We ran PBEsol on the point defect V_{Y}[0] in intermetallic Mg3Y2Co2 (Cmmm) (simulation box of 35 atoms) and found that its N(E) within ~0.4 eV of EF is 0.805 states/eV per atom, its near-EF spin polarization is -23.60 %, its net spin magnetization integrated over the cell is 4.979 Bohr magnetons and its largest local magnetic moment (spin contribution) is 0.885 Bohr magnetons.
When FrCeZnSe3 (Cmcm) is calculated with r²SCAN+rVV10, the computed smallest direct gap is 1.03 eV and the computed Eg (with SOC) is 0.99 eV.
We ran r²SCAN+rVV10 on Ca2ICl3 (Cm) and found that its cell volume per atom is 31.5 Å³/atom.
When CsCe2CuSeS3 (Cmcm) is calculated with r²SCAN+rVV10, the shortest Cu–S bond length is 2.33 angstrom, the shortest Ce–S bond length is 2.77 angstrom, the shortest Ce–Se bond length is 3.04 angstrom and the shortest Cs–S bond length is 3.46 angstrom.
When intermetallic Ba2Ag4Zn3Al (P-4m2) is calculated with r2SCAN, the shortest Ag–Al bond length is 2.68 angstrom, the shortest Ag–Zn bond length is 2.68 angstrom and the shortest Ba–Ag bond length is 3.50 angstrom.
When K2Li14Pb3O14 (Immm) (at 300 K) is calculated with r2SCAN, the lattice thermal conductivity (kL) is 2.1 W/(m K), the κL (isotopically pure) is 2.1 W/(m K), the lattice thermal conductivity at a grain size of 100 nm is 1.7 W/(m K), the lattice contribution to the thermal diffusivity is 0.74 mm²/s, the volumetric heat capacity at constant volume is 2.82 MJ/(m³ K) and the heat-capacity-weighted mean anharmonic linewidth relative to frequency (%) is 5.2.
When the (20-1) surface of PdSiS3 (C2/m) (ending in S over Pd, from the bulk band edges) is calculated with r²SCAN+rVV10, the surface ionization potential (IP) is 6.10 eV.
We ran r²SCAN+rVV10 on Na3Tl3SnI8 (sodium thallium tin iodide) (R-3m) and found that its shortest Na–I bond length is 3.20 angstrom, its shortest Sn–I bond length is 3.21 angstrom and its shortest Tl–I bond length is 3.47 angstrom.
When intermetallic MnFe15 (Pm-3m) is calculated with r2SCAN (remark: without LO-TO splitting), the ω_max(Γ) is 307 1/cm.
When Pb2Pt2SSe3 (P4mm) is calculated with BEEF-vdW, the N(E) within ~0.2 eV of EF is 0.437 states/eV per atom.
We ran r2SCAN on the point defect Se_{S} in AgHS (C2/m) (1 of 16 replaced) and found that its computed largest gap near EF is 0.903 eV and its computed E_gap (HOMO-LUMO) is 0.903 eV.
We ran HSE06 on Ba2SrMn2O8 (barium strontium manganese oxide) (R-3m) (+1.5% equibiaxial strain in (0001)) and found that its largest local magnetic moment (spin contribution) is 1.624 Bohr magnetons, its strain energy Es is 2.664 meV atom⁻¹ and its average in-plane stress (σxx + σyy)/2 (tensile > 0) is 1.845 GPa.